Simulation summary

At the r2SCAN+U level, UCs3Cl8 [P6_3mc, No. 186] shows a centre of gravity of the occupied Cl 3p states with respect to the top of the valence band of -1.46 eV.

At the r2SCAN+rVV10 level, InCuI3Br [P1, No. 1] shows an effective mass of holes at 18° to the c-axis of 1.0 m_e, an effective hole mass at 18 degrees from the direction perpendicular to the a–c plane of 3.4 m_e and a m*_h (26° off [1−10]) of 4.4 m_e.

According to DFT (r2SCAN), a neutral O vacancy in TlAcO3 [P21/m] has a net moment change per monovacancy (ΔM_vac) of 0.00 Bohr magnetons.

At the DFT (r2SCAN) level, PdScB4 [Pbam, No. 55] shows an average interband dielectric loss factor ε″ over the 800–2500 nm band of 29.

According to r2SCAN+U, K4Fe4P5O20 [Cc, No. 9] has a 3p orbital population per K atom (occupied states) of 6.0, a centre of gravity of the occupied K 3p states with respect to the top of the valence band of -13.26 eV, a 3d orbital population per Fe atom (occupied states) of 5.8, a centre of gravity of the occupied Fe 3d states with respect to the top of the valence band of -6.61 eV, a 3p orbital population per P atom (occupied states) of 1.0 and a centre of gravity of the occupied P 3p states with respect to the top of the valence band of -6.94 eV.

According to DFT (r2SCAN), Ni4CaC [P6/mmm, No. 191] has a DOS at the Fermi level of 0.60 per eV per atom.

At the r2SCAN+U level, ferropseudobrookite (Ti2FeO5) shows a hull distance of 2 meV/atom and a density of 4.14 g/cm3.

According to hybrid DFT (HSE06), RbVO2(HPO4) [Pbca] has a calculated band gap E_g of 3.9 eV.

According to r2SCAN+rVV10 with HSE06 band edges, antisite silicon on the sulfur sublattice in SmCsSiS4 [P2_12_12_1, No. 19] (4a site at x = 0.12, y = 0.07, z = 0.22, growth conditions giving the lowest defect formation energy) has an energy of defect formation with the Fermi level at the gap centre of 2.89 eV.

At the DFT (r2SCAN) level, Al2ScLa [P4/mmm, No. 123] shows a spectral width of the indefinite-permittivity range of 0.00 eV and an average interband dielectric loss factor ε″ over the 800–2500 nm band of 31.

According to r2SCAN+rVV10, Y2AsTe [P6_3/mmc, No. 194] has an Y-site V_zz of -0.71 ×10²¹ V/m², an asymmetry parameter η of the Y EFG tensor of 0.00, an As-site V_zz of 1.82 ×10²¹ V/m², an asymmetry parameter η of the As EFG tensor of 0.00, a size of the As NMR quadrupolar coupling C_Q of 13.7 MHz and a highest As NQR frequency of 6.85 MHz.

At the r2SCAN+rVV10 level, AgHgSe [C2/m] (remark: with spin-orbit coupling) shows a formation energy with respect to competing phases of 41 meV/atom.